DFT results

Formula	Symmetry	Method	Result
KRbCd2Co2Cl12	#5	PET-OMat-S (machine-learned potential)	unit cell volume 1039 Å³; number of formula units Z 2
MgVO2	#166	r2SCAN+U	unit cell volume (hexagonal axes) 115.9 Å³; number of atoms in the cell 12
zinc-blende GaAs	#216	DFT-PBEsol	unit cell volume 185.2 Å³; number of formula units Z 4; volume per atom 23.15 Å³
Rb2CdPb	#63	PET-MAD-S 1.6 (machine-learned potential)	unit cell volume (16 atoms) 700.2 Å³
Cs3CdO2(NO3)	#2	DFT-r2SCAN	unit cell volume 457.4 Å³; number of formula units Z 2
LaAgAsF	#129	DFT-r2SCAN	unit cell volume (8 atoms) 153.5 Å³
Mg2PdSi	#216	DFT-r2SCAN	unit cell volume 253.6 Å³; number of formula units Z 4
Sc3As2	R-3m	DFT-HSE06	unit cell volume (hexagonal axes) 672.2 Å³; number of formula units Z 6